Calculated properties

Cr2SeS2 (Immm) / r2SCAN / electron effective mass 0.81 m_e